Simulation summary

| Compound | Space group | Method | Remark | Energy of mixing from Cu2ZnGa2S5 and Cu2ZnGa2Se5 in the Cm structure [meV/atom] |
|---|---|---|---|---|
| Cu2ZnGa2Se2S3 | Cm | HSE06 | doubtful: it includes the strain energy of another functional's geometry | 7.685 |